Simulation summary

We ran r²SCAN on potassium hydrogen phosphoramidate (No. 14) (T = 300 K) and found that its median mean free path of heat-carrying phonons is 9.6 nm, its median group velocity of heat-carrying phonons is 2.5 km/s and its median phonon lifetime (heat-carrying modes) is 3.7 ps.

We ran r2SCAN+U on Ni$_{2}$O$_{7}$Sc$_{2}$ (No. 227) (T = 300 K) and found that its median mean free path of heat-carrying phonons is 77 nm, its median group velocity of heat-carrying phonons is 5.0 km/s and its median phonon lifetime (heat-carrying modes) is 13 ps.